r2SCAN+rVV10 predicts that Cmcm DyCl3(010) on R3m InGaZnO4(11-20) has an ideal work of separation (W<sub>sep</sub>) of 0.279 J m-2, a closest atomic contact across the interface of 2.78 Å and an interfacial dipole shift of -0.337 eV. r2SCAN+U gives NaMnPuCl<sub>6</sub> (space group No. 163) a shortest Mn–Cl bond length of 2.55 Å, a shortest Pu–Cl bond length of 2.74 Å and a shortest Na–Cl bond length of 2.86 Å.